{"formula": "LaKS₂", "sg": "R3̄m", "case": "missing sulfur atom (V_S), at the defect's most favorable μ limit", "xc": "r2SCAN+rVV10 with HSE06 band edges", "remark": "further charges may be stable", "charge-state +2 formation energy (EF at the VB maximum) [eV]": -3.80, "charge-state +1 formation energy (EF at the VB maximum) [eV]": -1.77, "charge-state 0 formation energy (EF at the VB maximum) [eV]": 1.46}
{"formula": "InAs₃O₉", "sg": "Cc", "case": "holes", "xc": "HSE06 + SOC", "thermopower at room temperature for a doping level of 1e+18 cm⁻³ [μV/K]": 650, "thermopower at room temperature for a doping level of 1e+19 cm⁻³ [μV/K]": 452, "thermopower at room temperature for a doping level of 1e+20 cm⁻³ [μV/K]": 260, "thermopower at room temperature for a doping level of 1e+21 cm⁻³ [μV/K]": 94}
{"formula": "Cu₄PtHf", "sg": "F4̄3m", "xc": "SCAN", "atomic volume [Å³/atom]": 13.0}
{"formula": "AlInAg₂Zn₂Zr₂", "sg": "P4̄m2", "xc": "MACE-MPA-0 (machine-learned potential)", "remark": "without LO-TO splitting", "ω_max(Γ) [1/cm]": 238}